Formula; Symmetry; Theory; Remark; Net moment [μB/formula unit]
kappa-phase Hf9Mo4Fe; -; r2SCAN; the magnetic order is undecided; 1.11
VAlB4; No. 71; r2SCAN; -; 0.00
Pr5Si3O12N; No. 6; r2SCAN; 4f moments left out; 0.00
CaAg2Te2; No. 164; r2SCAN; -; 0.00
CePt2Zn3; No. 191; MS-B86bl; another spin order may be lower; 0.90
BaSr4MoN4; No. 125; r2SCAN; the magnetic order is undecided; 1.23
LiAg2VS4; No. 31; r2SCAN; -; 0.00
Ga5As3Te3; No. 7; rev-vdW-DF2; -; 0.00
Zr4AuInC2; No. 187; r2SCAN; -; 0.68
ScMgGe; No. 189; r2SCAN; -; 0.95
Co2PtNiAl2; No. 99; PBEsol; another spin order may be lower; 1.36
K2LiFeF6; P-3m1; r2SCAN; another spin order may be lower; 5.0
WOsIr; No. 62; r2SCAN; -; 0.00
KRe2O4F7; No. 13; r²SCAN+rVV10; -; 0.00
FePt2Ni; No. 47; LDA; -; 3.57
EuGeSi; No. 164; r2SCAN; -; 0.00